DFT results

With DFT-r2SCAN, we obtain for cubic AlGa3Ni9Mn3 (Pm-3m) a 3d-projected electron count per Mn site in the occupied bands of 5.6, a centre of gravity of the occupied Mn 3d states with respect to the Fermi energy of -3.08 eV, a 3d-projected electron count per Ni site in the occupied bands of 8.9, a centre of gravity of the occupied Ni 3d states with respect to the Fermi energy of -2.32 eV, a 4s-projected electron count per Ga site in the occupied bands of 1.3 and a centre of gravity of the occupied Ga 4s states with respect to the Fermi energy of -7.87 eV.
Calculations on orthorhombic InYbTlTe3 (Cmcm) with r2SCAN+rVV10 yield a 6s-projected electron count per Tl site in the occupied bands of 1.9, a centre of gravity of the occupied Tl 6s states with respect to the Fermi energy of -5.99 eV, a 6p-projected electron count per Tl site in the occupied bands of 1.0, a 5d-projected electron count per Yb site in the occupied bands of 1.6, a 4f-projected electron count per Yb site in the occupied bands of 13.8 and a centre of gravity of the occupied Yb 4f states with respect to the Fermi energy of -0.24 eV.
Calculations on monoclinic NbLaBa2O6 (P21/c) with DFT-r2SCAN yield a 4d-projected electron count per Nb site in the occupied bands of 2.5, a niobium 4d band centre (filled states only, valence band top at zero) of -2.98 eV, a 2p-projected electron count per O site in the occupied bands of 5.0 and an oxygen 2p band centre (filled states only, valence band top at zero) of -1.46 eV.
Calculations on monoclinic Al11PdLa (C2/m) with DFT-r2SCAN yield a 3p-projected electron count per Al site in the occupied bands of 2.1 and a centre of gravity of the occupied Al 3p states with respect to the Fermi energy of -4.25 eV.